{"compound": "LaPd2Sb2", "space_group": "P4/nmm", "system": "(103) surface", "method": "DFT (r2SCAN)", "work function [eV]": 4.13}
{"compound": "cubic Laves phase ThMg2 (110)", "system": "top layer Mg, then ThMg", "method": "DFT (r2SCAN)", "work function [eV]": 3.60}
{"compound": "r-TiAl2 (001)", "method": "DFT (r2SCAN)", "work function [eV]": 4.32}
{"compound": "SrAgCrTe3", "space_group": "P21/m", "system": "(010) surface, 4.2 Å film", "method": "DFT-PBEsol", "work function [eV]": 4.45}
{"compound": "PdPt3", "space_group": "I4/mmm", "system": "(101) surface", "method": "DFT (r2SCAN)", "work function [eV]": 5.17}
{"compound": "tetragonal BaAl2Ge2 (101)", "space_group": "I4/mmm, No. 139", "system": "top layer half a plane of Ba, then Al", "method": "DFT (r2SCAN)", "work function [eV]": 2.53}
{"compound": "cubic ScHf6N8 (110)", "space_group": "Fm-3m, No. 225", "system": "top layer half a plane of Hf4N4, then ScHf2N4", "method": "DFT (r2SCAN)", "work function [eV]": 3.54}
{"compound": "orthorhombic La4PSe3 (110)", "space_group": "Cmmm, No. 65", "system": "top layer 2 Se, then 2 La", "method": "r2SCAN+rVV10", "work function [eV]": 5.59}
{"compound": "michenerite (BiPdTe)", "system": "(110) slab, top layer half a plane of Te, then BiPd2Te", "method": "r2SCAN+rVV10", "work function [eV]": 4.87}
{"compound": "monoclinic Y5PTe5 (001)", "space_group": "C2/m, No. 12", "system": "top layer Te, then Y and Te", "method": "r2SCAN+rVV10", "work function [eV]": 3.00}
{"compound": "cubic TiNbVIr (110)", "space_group": "F-43m, No. 216", "system": "film thickness 6.5 Å", "method": "DFT-PBEsol", "work function [eV]": 4.51}
{"compound": "ZrRuFeSn", "space_group": "F-43m", "system": "(110) surface, 4.4 Å film", "method": "BEEF-vdW", "work function [eV]": 4.04}
{"compound": "tetragonal YAg8Al4 (001)", "space_group": "I4/mmm, No. 139", "method": "DFT (r2SCAN)", "work function [eV]": 4.24}
{"compound": "orthorhombic NbMo (010)", "space_group": "Cmmm, No. 65", "method": "DFT (r2SCAN)", "work function [eV]": 4.56}
{"compound": "monoclinic BaGaN (001)", "space_group": "C2/m, No. 12", "system": "top layer N, then N", "method": "DFT (r2SCAN)", "work function [eV]": 3.66}
{"compound": "tetragonal Cu3Ge (100)", "space_group": "I4/mmm, No. 139", "system": "film thickness 3.7 Å", "method": "hybrid DFT (HSE06)", "work function [eV]": 4.29, "expt.": "Cu3Ge (ε1 (orthorhombic), Pmmn): work function = 4.47 eV (film, epitaxial on c-plane sapphire, twinned, average over surface, KPFM)"}
{"compound": "orthorhombic LaAgIn2 (001)", "space_group": "Cmcm, No. 63", "system": "top layer In, then In", "method": "DFT (r2SCAN)", "work function [eV]": 3.99}
{"compound": "tetragonal Pd5GaP (100)", "space_group": "P4/mmm, No. 123", "system": "top layer Pd2Ga, then Pd3P", "method": "DFT (r2SCAN)", "work function [eV]": 4.30}
{"compound": "orthorhombic CoGe2 (201)", "space_group": "Cmce, No. 64", "system": "top layer Ge, then Co2Ge2", "method": "DFT (r2SCAN)", "work function [eV]": 4.77}
{"compound": "tetragonal NdRh2B2C (101)", "space_group": "I4/mmm, No. 139", "system": "top layer Rh, then B", "method": "DFT (r2SCAN)", "work function [eV]": 4.65}
{"compound": "tetragonal Fe5Pt3PdNi (110)", "space_group": "P4mm, No. 99", "system": "film thickness 3.8 Å", "method": "DFT-PBEsol", "work function [eV]": 4.98}
{"compound": "monoclinic CuInGa3 (010)", "space_group": "P2_1/m, No. 11", "system": "film thickness 7.8 Å", "method": "r2SCAN+SOC", "work function [eV]": 4.33}
{"compound": "Pt3Cu4Al", "space_group": "R3m", "system": "(11-20) surface, 5.4 Å film", "method": "DFT (r2SCAN)", "work function [eV]": 4.70}
{"compound": "tetragonal LaTi2Ir2 (101)", "space_group": "I4/mmm, No. 139", "system": "top layer Ti, then Ir", "method": "DFT (r2SCAN)", "work function [eV]": 3.45}
{"compound": "cubic LiCu2Si (110)", "space_group": "Fm-3m, No. 225", "system": "film thickness 4.0 Å", "method": "rMS-RPBEl", "work function [eV]": 3.31}
{"compound": "L10 NiPt", "space_group": "P4/mmm", "system": "(100) surface", "method": "r2SCAN+rVV10", "work function [eV]": 4.89}
{"compound": "tetragonal ZrAu (001)", "space_group": "P4/nmm, No. 129", "system": "film thickness 12.6 Å", "method": "DFT (r2SCAN)", "work function [eV]": 3.98}
{"compound": "hexagonal SnZnS2", "space_group": "P6_3mc, No. 186", "system": "nanosheet, 3 layers thick", "method": "MS0", "remark": "doubtful", "work function [eV]": 3.32}
{"compound": "tetragonal Nb2B (310)", "space_group": "I4/mcm, No. 140", "method": "DFT (r2SCAN)", "work function [eV]": 3.89}
{"compound": "tetragonal CaZn2Ge2 (112)", "space_group": "I4/mmm, No. 139", "system": "top layer Ge, then CaZn2", "method": "DFT (r2SCAN)", "work function [eV]": 4.17}
{"compound": "NiCu", "space_group": "Pmmn", "system": "(001) surface, ending in Cu over Ni", "method": "DFT (r2SCAN)", "work function [eV]": 4.45}
{"compound": "rhombohedral CoPd2Ni (11-20)", "space_group": "R3m, No. 160", "system": "film thickness 5.3 Å", "method": "DFT (r2SCAN)", "work function [eV]": 4.52}